Calculated properties

| formula | symmetry | functional | result |
|---|---|---|---|
| BAlN2 | No. 31 | DFT-PBEsol | unit cell volume 64.07 Å³; number of formula units Z 2 |
| Li4Cd2SiGeO8 | No. 6 | DFT (LDA) | unit cell volume 174.3 Å³; number of formula units Z 1; volume per atom 10.89 Å³ |
| B4 magnesium monoxide | - | PBE+D3(BJ) | unit cell volume 47.45 Å³; number of atoms in the cell 4 |
| Y2CuAl | No. 123 | MS1 | unit cell volume 89.03 Å³; number of atoms in the cell 4; volume per atom 22.26 Å³ |
| Co3MnN4 | No. 121 | DFT-r2SCAN | unit cell volume (16 atoms) 158.4 Å³ |
| CdHgSSe | No. 156 | PET-OMAD-S (machine-learned potential) | unit cell volume 106.8 Å³; number of formula units Z 1 |
| Li4TeSeS4 | No. 12 | DFT-r2SCAN | unit cell volume 384.2 Å³; number of atoms in the cell 20 |
| MnTe2 (manganese ditelluride) | No. 64 | r²SCAN+rVV10 | unit cell volume (12 atoms) 323.9 Å³; volume per atom 26.99 Å³ |
| YScIn2N4 | No. 25 | DFT-r2SCAN | unit cell volume (Z = 1) 103.0 Å³ |
| Li2TaNbO6 | No. 146 | DFT (LDA) | unit cell volume (hexagonal axes) 305.4 Å³; number of atoms in the cell 30 |
| Ba2Ag3PdZn4 | C222 | DFT-HSE06 | unit cell volume 470.1 Å³; number of atoms in the cell 20 |
| Rb3K2AgBiSb | No. 160 | revPBE0 | unit cell volume (hexagonal axes, 24 atoms) 1024 Å³; volume per atom 42.68 Å³ |